First-principles data

We ran DFT-LDA on alpha-lithium gallate and found that its unit cell volume (hexagonal axes, Z = 3) is 101.4 Å³ and its volume per atom is 8.450 Å³. When HfGe (Pnma, No. 62) is calculated with GGA-PBEsol, the unit cell volume (Z = 4) is 142.5 Å³ and the volume per atom is 17.81 Å³.